DFT results

Al1 C1 Cr1 Mo1 (P6₃mc, hexagonal) | PET-OMat-S (machine-learned potential) | unit-cell volume: 98.72 Å³ | number of formula units Z: 2 | volume per atom: 12.34 Å³
Cd1 Cu4 Mg1 Se8 Si2 (Pm, monoclinic) | MACE-MPA-0 (machine-learned potential) | conventional cell volume: 366.7 Å³ | number of formula units Z: 1
ordered Rb₀.₅K₀.₅Ni₂CoO₆ (C2/m, monoclinic) | r2SCAN+U | cell volume V (40 atoms): 526.8 Å³
Al2 Ba3 In2 (Immm, orthorhombic) | DFT (r2SCAN) | volume of the conventional unit cell (Z = 2): 521.5 Å³
Mg2 S3 Zn1 (P3m1, trigonal) | PET-OMat-S (machine-learned potential) | unit-cell volume (6 atoms): 132.7 Å³ | volume per atom: 22.12 Å³
C4 Lu3 Ni1 (Immm, orthorhombic) | DFT (r2SCAN) | cell volume V: 198.2 Å³ | number of atoms in the cell: 16
Hg2Mg3S4Se (I-4m2) | DFT (r2SCAN) | cell volume: 492.5 Å³ | number of formula units Z: 2
Pt1 V7 (I4/mmm, tetragonal) | MEAM (force field) | unit cell volume (16 atoms): 224.8 Å³